* Sc5Sn3 on ZnO(000-1): r²SCAN with HSE06 band edges (remark: this method failed its lab check) Φ_Bn -0.19 eV, Φ_Bp 2.69 eV